crystal	space group	method	result
Ni3(AsO4)2 (nickel(II) arsenate)	P-1, #2	r²SCAN+U	volume of the conventional unit cell (Z = 1) 139.9 Å³
Gd-Mg-Tl compound GdMgTl2	P4/mmm, #123	r2SCAN	volume of the conventional unit cell 101.2 Å³; number of formula units Z 1; volume per atom 25.31 Å³
L12 LuAl3	Pm-3m, #221	r2SCAN	volume of the conventional unit cell (4 atoms) 71.96 Å³; volume per atom 17.99 Å³
As3 Li2 Ni4 P1	Amm2, #38	PBEsol	volume of the conventional unit cell 287.3 Å³; number of atoms in the cell 20; volume per atom 14.37 Å³
Mn-Ni compound Mn5Ni	P-62m, #189	r2SCAN	volume of the conventional unit cell 62.09 Å³; number of formula units Z 1; volume per atom 10.35 Å³
tantalum silver sulfide (TaAgS2)	P6_3/mmc, #194	SevenNet-l3i5 (machine-learned potential)	volume of the conventional unit cell (Z = 2) 156.2 Å³
lead silicide (PbSi3)	P-4m2, #115	MACE-MPA-0 (machine-learned potential)	volume of the conventional unit cell 100.4 Å³; number of formula units Z 1
PbF2 (lead(II) fluoride)	Fm-3m, #225	LDA	volume of the conventional unit cell 196.4 Å³; number of formula units Z 4